At the r2SCAN+rVV10 level, Cs2Ag2CrS4 (space group P42/mcm) shows a formation energy of -0.88 eV per atom.

According to PBE+D3(BJ), BeZnS2 (space group P3m1) (+3% biaxial strain in the (0001) plane) has a mean electronic relative permittivity of 5.519.

According to PET-OMAD-S (machine-learned potential), TiWMoAl (space group F-43m) has a bulk modulus of 192 GPa.

At the r2SCAN+rVV10 level, LiAlSiSe4 (space group I222) (remark: without LO-TO splitting) shows a highest zone-center phonon of 472 cm⁻¹.